Simulation summary

Within rMS-RPBEl, AuCd (Pnma) is found to have a unit cell volume (Z = 4) of 148.7 Å³.
Within LDA, cubic InN is found to have a volume of the unit cell of 119.8 Å³ and a number of atoms in the cell of 8.
Within r²SCAN, GeN8Si5 (Pm) is found to have a cell volume V of 149.8 Å³ and a number of formula units Z of 1.
Within GGA-PBEsol, AlGaN5Sc3 (Cm) is found to have a cell volume of 206.7 Å³ and a number of formula units Z of 2.
Within BEEF-vdW, AlO4Ta (C2/m) is found to have a volume of the unit cell of 291.2 Å³, a number of formula units Z of 4 and a volume per atom of 12.13 Å³.
spinel CuS4V2 was studied in GGA-PBE, where its unit cell volume equals 951.4 Å³ and its number of atoms in the cell equals 56.
IrSbSm (Pnma) was studied in r²SCAN, where its cell volume V (Z = 4) equals 263.2 Å³.
Within r²SCAN, AlPtZr (P-62c) is found to have a unit cell volume (18 atoms) of 319.1 Å³ and a volume per atom of 17.73 Å³.
CoNi2Sn (F-43m) was studied in r²SCAN, where its volume of the unit cell equals 207.2 Å³ and its number of atoms in the cell equals 16.
Al3La3RuSn2 (P-62m) was studied in r²SCAN, where its volume of the conventional unit cell (9 atoms) equals 223.5 Å³ and its volume per atom equals 24.83 Å³.
Within GFN1-xTB (tight binding), GeN8Si4Zr (Pm) is found to have a volume of the unit cell of 167.5 Å³ and a number of formula units Z of 1.
Within r²SCAN, Ba2Ti3Ta4O18 (P21/c) is found to have a cell volume V (54 atoms) of 685.8 Å³ and a volume per atom of 12.70 Å³.
Within r²SCAN+rVV10, PdS (P4/mmm) is found to have a conventional cell volume of 94.40 Å³, a number of formula units Z of 2 and a volume per atom of 23.60 Å³.
Within PBE+D3, Cu2Se (R-3m) is found to have a unit cell volume (hexagonal axes) of 357.4 Å³ and a number of atoms in the cell of 18.
tetragonal Al3Zr was studied in optB88-vdW, where its cell volume V (Z = 4) equals 280.5 Å³.
Within revPBE, Nb5Ge3 (I4/mcm) is found to have a volume of the conventional unit cell of 545.6 Å³, a number of formula units Z of 4 and a volume per atom of 17.05 Å³.